FeIr3 (space group #221) (+0.8% uniaxial deformation along [001]) was studied in r²SCAN, where its cell volume per atom equals 13.9 Å^3/atom.
Within PET-OMat-S (machine-learned potential), MgCd5Se6 (space group #189) is found to have a cell volume per atom of 27.9 Å^3/atom.
MnRuIr4 (space group #47) was studied in r²SCAN, where its cell volume per atom equals 13.9 Å^3/atom.
Hf9Mo4Fe (space group #194) was studied in r²SCAN, where its cell volume per atom equals 19.5 Å^3/atom.
Within PBEsol, CrNiSi (space group #62) (moments aligned ↑↑↓↓) is found to have a cell volume per atom of 11.4 Å^3/atom.
Within r²SCAN, Li4UO5 (space group I4/m) is found to have a cell volume per atom of 9.9 Å^3/atom.
CaLaB5O10 (space group #14) was studied in r²SCAN, where its cell volume per atom equals 9.9 Å^3/atom.
Within vdW-DF3-opt1, Sr4Bi2O (space group #139) is found to have a cell volume per atom of 30.6 Å^3/atom.
Ca5Au2Ge (space group #140) was studied in r²SCAN, where its cell volume per atom equals 27.8 Å^3/atom.
TbFe2SiC (space group #63) was studied in r²SCAN, where its cell volume per atom equals 13.6 Å^3/atom.
Within HSE06, Zn2SnSe3S (space group #8) is found to have a cell volume per atom of 25.0 Å^3/atom.
Within HSE06, BaCd2BeO4 (space group #121) is found to have a cell volume per atom of 13.7 Å^3/atom.